First-principles data

When a sheet of TiNiSnS3 (space group P21/m) (3 layers) is calculated with r²SCAN+rVV10, the energy of cleavage is 0.67 J/m². We ran PET-MAD-S 1.6+D3(BJ) (machine-learned potential) on a two-dimensional (2D) nanosheet of W$_{2}$S$_{3}$Te (space group C2/m) (layer number N = 1) and found that its energy of cleavage is 0.45 J/m². We ran r²SCAN+D3(BJ) on a two-dimensional (2D) nanosheet of CdAt$_{2}$ (space group R$\bar{3}$m) (N = 4 layers) and found that its energy of cleavage is 0.23 J/m². When a sheet of Zr2TiSe6 (space group P-31m) (2 layers) is calculated with rVV10, the energy of cleavage is 0.43 J/m². We ran rVV10 on a two-dimensional (2D) nanosheet of Ti$_{2}$Sn$_{3}$Se$_{10}$ (space group C2/m) (layer number N = 1) and found that its energy of cleavage is 0.39 J/m². We ran rVV10 on a sheet of ZnAs2F12 (space group P-1) (1 layer) and found that its energy of cleavage is 0.23 J/m². We ran r²SCAN+D3(BJ) on a sheet of GeAs2 (space group Pbam) (1 layer) and found that its energy of cleavage is 0.37 J/m². We ran r²SCAN+rVV10 on a two-dimensional (2D) nanosheet of NiO$_{2}$ (space group P6$_{3}$mc) (N = 3 layers) and found that its energy of cleavage is 0.41 J/m².